Formula & Symmetry & Functional & Result \\
\hline
FeTa$_3$(PO$_4$)$_6$ & R3, No. 146 & r2SCAN+U & elastic modulus c$_{11}$ 150 GPa; elastic modulus c$_{12}$ 32.2 GPa; elastic modulus c$_{13}$ 51.8 GPa; elastic modulus c$_{33}$ 71.9 GPa; elastic modulus c$_{44}$ 56.2 GPa; elastic modulus c$_{14}$ -11.5 GPa \\
Ga-Al compound Ga$_8$Al & P$\bar{1}$, No. 2 & DFT-r2SCAN & elastic modulus c$_{11}$ 117 GPa; elastic modulus c$_{12}$ 43.5 GPa; elastic modulus c$_{13}$ 36.2 GPa; elastic modulus c$_{22}$ 94.9 GPa; elastic modulus c$_{23}$ 43.6 GPa; elastic modulus c$_{33}$ 102 GPa \\
Pt2PdSb & P4/mmm & DFT-r2SCAN & elastic modulus c$_{11}$ 214 GPa; elastic modulus c$_{12}$ 202 GPa; elastic modulus c$_{13}$ 166 GPa; elastic modulus c$_{33}$ 232 GPa; elastic modulus c$_{44}$ 10.0 GPa; elastic modulus c$_{66}$ 61.3 GPa \\
C$_3$H$_6$BiI$_2$NS$_2$ & C2/c, No. 15 & r2SCAN+rVV10 & elastic modulus c$_{11}$ 15.0 GPa; elastic modulus c$_{12}$ 8.1 GPa; elastic modulus c$_{13}$ 6.3 GPa; elastic modulus c$_{22}$ 28.4 GPa; elastic modulus c$_{23}$ 8.2 GPa; elastic modulus c$_{33}$ 17.4 GPa \\
potassium europium vanadium oxide (K$_3$EuV$_2$O$_8$) & P2$_1$/m, No. 11 & DFT-r2SCAN & elastic modulus c$_{11}$ 83.0 GPa; elastic modulus c$_{12}$ 17.6 GPa; elastic modulus c$_{13}$ 26.1 GPa; elastic modulus c$_{22}$ 89.4 GPa; elastic modulus c$_{23}$ 26.9 GPa; elastic modulus c$_{33}$ 116 GPa \\
lithium strontium phosphide (Li$_4$SrP$_2$) & R$\bar{3}$m, No. 166 & DFT-r2SCAN & elastic modulus c$_{11}$ 108 GPa; elastic modulus c$_{12}$ 19.3 GPa; elastic modulus c$_{13}$ 11.4 GPa; elastic modulus c$_{33}$ 99.1 GPa; elastic modulus c$_{44}$ 30.3 GPa; elastic modulus c$_{14}$ 3.7 GPa \\
barium copper ruthenium oxide (BaCuRuO$_5$) & P$\bar{1}$, No. 2 & DFT-r2SCAN & elastic modulus c$_{45}$ 6.2 GPa; elastic modulus c$_{46}$ 6.1 GPa; elastic modulus c$_{56}$ 9.0 GPa \\
Ir2Pt & P-3m1 & DFT-r2SCAN & elastic modulus c$_{11}$ 578 GPa; elastic modulus c$_{12}$ 235 GPa; elastic modulus c$_{13}$ 205 GPa; elastic modulus c$_{33}$ 583 GPa; elastic modulus c$_{44}$ 149 GPa; elastic modulus c$_{14}$ -30.0 GPa \\
BaSrTe4 & P4/nbm & r2SCAN+rVV10 & elastic modulus c$_{11}$ 57.7 GPa; elastic modulus c$_{12}$ 35.8 GPa; elastic modulus c$_{13}$ 19.8 GPa; elastic modulus c$_{33}$ 53.8 GPa; elastic modulus c$_{44}$ 20.8 GPa; elastic modulus c$_{66}$ 37.0 GPa \\
V4SiSb2 & I4/mcm & DFT-r2SCAN & elastic modulus c$_{11}$ 173 GPa; elastic modulus c$_{12}$ 40.3 GPa; elastic modulus c$_{13}$ 36.2 GPa; elastic modulus c$_{33}$ 233 GPa; elastic modulus c$_{44}$ 83.7 GPa; elastic modulus c$_{66}$ 70.1 GPa \\
TaNiGe & Pnma & DFT-r2SCAN & elastic modulus c$_{44}$ 122 GPa; elastic modulus c$_{55}$ 66.8 GPa; elastic modulus c$_{66}$ 93.1 GPa \\
RhZn2Ga & P21/m & DFT-r2SCAN & elastic modulus c$_{44}$ 54.8 GPa; elastic modulus c$_{55}$ 44.4 GPa; elastic modulus c$_{66}$ 42.0 GPa; elastic modulus c$_{15}$ 16.7 GPa; elastic modulus c$_{25}$ -7.0 GPa; elastic modulus c$_{35}$ -20.2 GPa \\
SrAu2SnS4 & I222 & r2SCAN+rVV10 and r2SCAN & elastic modulus c$_{44}$ 2.1 GPa; elastic modulus c$_{55}$ 15.7 GPa; elastic modulus c$_{66}$ 6.5 GPa \\
GaPOS$_3$ & P1, No. 1 & DFT-r2SCAN & elastic modulus c$_{45}$ 2.9 GPa; elastic modulus c$_{46}$ 3.4 GPa; elastic modulus c$_{56}$ -2.1 GPa \\
Hf-In compound Hf$_5$In & Cmmm, No. 65 & DFT-r2SCAN & elastic modulus c$_{11}$ 144 GPa; elastic modulus c$_{12}$ 88.6 GPa; elastic modulus c$_{13}$ 84.6 GPa; elastic modulus c$_{22}$ 132 GPa; elastic modulus c$_{23}$ 98.6 GPa; elastic modulus c$_{33}$ 135 GPa \\
sodium bismuth indium oxide (Na$_4$BiInO$_6$) & C2, No. 5 & DFT-r2SCAN & elastic modulus c$_{11}$ 182 GPa; elastic modulus c$_{12}$ 60.3 GPa; elastic modulus c$_{13}$ 32.6 GPa; elastic modulus c$_{22}$ 186 GPa; elastic modulus c$_{23}$ 31.6 GPa; elastic modulus c$_{33}$ 139 GPa \\
Ti-V-Mo compound Ti$_4$V$_4$Mo$_3$ & C2/m, No. 12 & DFT-r2SCAN & elastic modulus c$_{44}$ 76.9 GPa; elastic modulus c$_{55}$ 53.5 GPa; elastic modulus c$_{66}$ 46.1 GPa; elastic modulus c$_{15}$ 1.8 GPa; elastic modulus c$_{25}$ -5.0 GPa; elastic modulus c$_{35}$ 0.4 GPa \\
K$_2$Ru(SO$_4$)$_2$·6H$_2$O & P2$_1$/c, No. 14 & DFT-r2SCAN & elastic modulus c$_{46}$ 0.1 GPa \\
La-Co-Bi compound La$_5$CoBi$_2$ & Pbam, No. 55 & r2SCAN+rVV10 & elastic modulus c$_{44}$ 39.1 GPa; elastic modulus c$_{55}$ 28.0 GPa; elastic modulus c$_{66}$ 27.3 GPa \\
VMo2B4 & Immm & DFT-r2SCAN & elastic modulus c$_{44}$ 232 GPa; elastic modulus c$_{55}$ 236 GPa; elastic modulus c$_{66}$ 242 GPa \\
strontium calcium phosphide (Sr$_2$CaP$_2$) & Cmc2$_1$, No. 36 & r2SCAN+rVV10 & elastic modulus c$_{44}$ 24.6 GPa; elastic modulus c$_{55}$ 29.3 GPa; elastic modulus c$_{66}$ 26.1 GPa \\
FeMo2Te4 & P1 & r2SCAN+rVV10 & elastic modulus c$_{45}$ 1.9 GPa; elastic modulus c$_{46}$ -0.2 GPa; elastic modulus c$_{56}$ 0.4 GPa \\
BaSn2Bi & Cmcm & r2SCAN+rVV10 & elastic modulus c$_{44}$ 5.6 GPa; elastic modulus c$_{55}$ 26.6 GPa; elastic modulus c$_{66}$ 5.0 GPa \\
strontium zirconium vanadium oxide (Sr$_3$ZrV$_2$O$_9$) & C2, No. 5 & r2SCAN+U & elastic modulus c$_{46}$ 7.8 GPa \\